{"compound": "Sr2CN2Cl2", "space_group": "C2/m", "method": "r2SCAN meta-GGA", "E above hull [meV/atom]": 0.0, "E_coh [eV/atom]": 5.16, "mass density [g/cm3]": 3.20}
{"compound": "Rb2AgSbS4", "space_group": "P21/c", "method": "r2SCAN+rVV10", "average Bader volume of Rb [Å^3]": 27.3, "average Bader volume of Ag [Å^3]": 23.7, "average Bader volume of Sb [Å^3]": 18.9, "average Bader volume of S [Å^3]": 32.4}
{"compound": "CuInSiSe4", "space_group": "I-4", "system": "at 300 K", "method": "r2SCAN+rVV10", "lattice thermal conductivity κL in the a direction [W m⁻¹ K⁻¹]": 4.4, "b-axis lattice thermal conductivity [W m⁻¹ K⁻¹]": 4.4, "κ_lat (c axis) [W m⁻¹ K⁻¹]": 6.2}
{"compound": "FeSe2(010)/MgO(100) interface, fit 2", "method": "r2SCAN+rVV10", "work of separation W_sep [J/m2]": 0.395, "shortest film–substrate distance [angstrom]": 2.90, "interface dipole Δ [eV]": 0.248}